Simulation summary

Task: estimate the r2SCAN+rVV10 result for rhombohedral SnAs3 (#166).
Answer: unit cell volume (hexagonal axes, Z = 6) 571.7 Å³ and volume per atom 23.82 Å³

Q: What does rigid-ion Morse (force field) give for orthorhombic perovskite BaTiO3 (remark: doubtful)?
A: The unit cell volume (Z = 2) is 128.2 Å³ and the volume per atom is 12.82 Å³.

Q: What does DFT (r2SCAN) give for pyrite-type SnN2?
A: The volume of the conventional unit cell (Z = 4) is 131.9 Å³.

Task: estimate the DFT (r2SCAN) result for CsCu2Si (R-3m).
Answer: volume of the unit cell (hexagonal axes) 291.5 Å³ and number of formula units Z 3

Q: What does DFT (PBEsol) give for B2 RuHf?
A: The unit cell volume (2 atoms) is 32.86 Å³.

Task: estimate the DFT (r2SCAN) result for B2 PdCu (#221).
Answer: unit-cell volume (2 atoms) 26.45 Å³

Task: estimate the PET-MAD-S 1.6 (machine-learned potential) result for Sr2PtPdPb4 (Amm2).
Answer: unit-cell volume (Z = 2) 433.6 Å³

Task: estimate the r2SCAN+U result for monoclinic Ni2PdF8 (#12).
Answer: conventional cell volume (Z = 2) 254.8 Å³

Task: estimate the DFT (PBEsol) result for tetragonal HfGeO4 (#88).
Answer: unit cell volume 246.9 Å³, number of formula units Z 4 and volume per atom 10.29 Å³

Task: estimate the DFT (r2SCAN) result for hexagonal CaCuAl (#187).
Answer: conventional cell volume (Z = 1) 64.34 Å³

Task: estimate the DFT (PBE) result for trigonal GaAl2P3 (#156).
Answer: unit cell volume (Z = 1) 125.2 Å³ and volume per atom 20.87 Å³

Task: estimate the DFT (r2SCAN) result for hexagonal TlScSe2 (#194).
Answer: cell volume 208.7 Å³, number of formula units Z 2 and volume per atom 26.09 Å³

Task: estimate the DFT (LDA) result for CdMg3Te4 (Pm).
Answer: volume of the conventional unit cell (8 atoms) 265.9 Å³

Task: estimate the DFT (r2SCAN) result for RuPdZn2 (P4/mmm).
Answer: volume of the conventional unit cell 54.34 Å³ and number of formula units Z 1

Q: What does DFT (r2SCAN) give for orthorhombic BaIr2Zn5 (#71)?
A: The conventional cell volume is 326.7 Å³ and the number of atoms in the cell is 16.

Task: estimate the rev-vdW-DF2 result for monoclinic BiSeBr (#11).
Answer: volume of the unit cell 191.4 Å³ and number of formula units Z 2

Task: estimate the DFT (PBEsol) result for monoclinic Zn7Se2Te5 (#12).
Answer: unit-cell volume 661.2 Å³ and number of formula units Z 2

Q: What does DFT (PBEsol) give for LaNi2Ge2 (I4/mmm)?
A: The conventional cell volume (10 atoms) is 169.2 Å³.

Task: estimate the TM result for CaO.
Answer: cell volume 111.4 Å³, number of atoms in the cell 8 and volume per atom 13.93 Å³

Q: What does MACE-MPA-0 (machine-learned potential) give for tetragonal Y4Co3Pt (#123)?
A: The conventional cell volume is 157.1 Å³, the number of formula units Z is 1 and the volume per atom is 19.63 Å³.

Task: estimate the DFT (PBEsol) result for Mg2CdH6 (Fm-3m).
Answer: conventional cell volume 327.2 Å³ and number of atoms in the cell 36

Task: estimate the PET-OMAD-S (machine-learned potential) result for rhombohedral InAlSe3 (#155).
Answer: conventional cell volume (hexagonal axes, 30 atoms) 685.2 Å³

Task: estimate the SevenNet-l3i5 (machine-learned potential) result for trigonal RhCo2Al3 (#164).
Answer: unit cell volume (Z = 1) 73.97 Å³

Task: estimate the EAM (force field) result for Fe4PtNi (P6/mmm).
Answer: unit cell volume 68.52 Å³, number of formula units Z 1 and volume per atom 11.42 Å³

Q: What does TM give for hexagonal SrZnSi (#194)?
A: The unit-cell volume (6 atoms) is 139.1 Å³.

Task: estimate the MACE-MPA-0 (machine-learned potential) result for orthorhombic W3Re (#71).
Answer: volume of the unit cell 125.6 Å³ and number of atoms in the cell 8

Task: estimate the rVV10 result for monoclinic GeF4 (#15) (remark: doubtful: two programs disagree under rVV10).
Answer: unit-cell volume (Z = 4) 285.5 Å³ and volume per atom 14.27 Å³

Task: estimate the DFT (r2SCAN) result for triclinic Mg4ZnCd3S8 (#1).
Answer: conventional cell volume (16 atoms) 371.4 Å³

Task: estimate the r2SCAN+rVV10 result for Sr3La3YTe8 (R-3m).
Answer: unit cell volume (hexagonal axes, 45 atoms) 1654 Å³ and volume per atom 36.75 Å³

Q: What does r2SCAN+rVV10 give for hexagonal In2V2Te5 (#194)?
A: The unit cell volume is 548.3 Å³, the number of formula units Z is 2 and the volume per atom is 30.46 Å³.

Task: estimate the PET-OMat-S (machine-learned potential) result for Sn3Sb4 (P63/m).
Answer: cell volume (14 atoms) 545.0 Å³

Q: What does r2SCAN+rVV10 give for orthorhombic Ba(OH)2·H2O (#31)?
A: The cell volume is 158.1 Å³ and the number of formula units Z is 2.